Calculated properties

| formula | symmetry | functional | phonon energy ħω below which 50% of the resistivity ρ(77 K) arises [meV] |
|---|---|---|---|
| MgAgZn4 | F-43m | r2SCAN meta-GGA | 9.8 |